DFT results

Formula, Symmetry, Method, Result
Mg4P6N12Te, I-43m, r2SCAN, rms atomic displacement of magnesium per Cartesian direction at 0 K 0.052 angstrom; rms atomic displacement of phosphorus per Cartesian direction at 0 K 0.037 angstrom; rms atomic displacement of nitrogen per Cartesian direction at 0 K 0.051 angstrom; rms atomic displacement of tellurium per Cartesian direction at 0 K 0.039 angstrom
hexagonal GaInO3, -, r2SCAN, rms atomic displacement of indium per Cartesian direction at 0 K 0.033 angstrom; rms atomic displacement of gallium per Cartesian direction at 0 K 0.035 angstrom; rms atomic displacement of oxygen per Cartesian direction at 0 K 0.052 angstrom
orthorhombic K2SO4, -, r2SCAN, rms atomic displacement of potassium per Cartesian direction at 0 K 0.062 angstrom; rms atomic displacement of sulfur per Cartesian direction at 0 K 0.047 angstrom; rms atomic displacement of oxygen per Cartesian direction at 0 K 0.072 angstrom
ErCu3O8Se2Cl francisite, -, r2SCAN, rms atomic displacement of erbium per Cartesian direction at 0 K 0.032 angstrom; rms atomic displacement of copper per Cartesian direction at 0 K 0.045 angstrom; rms atomic displacement of selenium per Cartesian direction at 0 K 0.037 angstrom; rms atomic displacement of chlorine per Cartesian direction at 0 K 0.077 angstrom; rms atomic displacement of oxygen per Cartesian direction at 0 K 0.059 angstrom
LaBa3S4, P2/c, r²SCAN+rVV10, rms atomic displacement of barium per Cartesian direction at 0 K 0.039 angstrom; rms atomic displacement of lanthanum per Cartesian direction at 0 K 0.037 angstrom; rms atomic displacement of sulfur per Cartesian direction at 0 K 0.054 angstrom
TaTlS3, Pnma, r2SCAN, rms atomic displacement of thallium per Cartesian direction at 0 K 0.050 angstrom; rms atomic displacement of tantalum per Cartesian direction at 0 K 0.036 angstrom; rms atomic displacement of sulfur per Cartesian direction at 0 K 0.053 angstrom
Al16Co7Hf6, Fm-3m, r2SCAN, rms atomic displacement of hafnium per Cartesian direction at 0 K 0.031 angstrom; rms atomic displacement of cobalt per Cartesian direction at 0 K 0.040 angstrom; rms atomic displacement of aluminum per Cartesian direction at 0 K 0.047 angstrom
ErNaCl4, P2/c, r²SCAN+rVV10, rms atomic displacement of sodium per Cartesian direction at 0 K 0.075 angstrom; rms atomic displacement of erbium per Cartesian direction at 0 K 0.040 angstrom; rms atomic displacement of chlorine per Cartesian direction at 0 K 0.066 angstrom